formula	symmetry	functional	remark	conventional cell volume [Å³]	number of formula units Z	volume per atom [Å³]
GeTe	Pnma	GGA-PBEsol	doubtful	206.6	4	25.82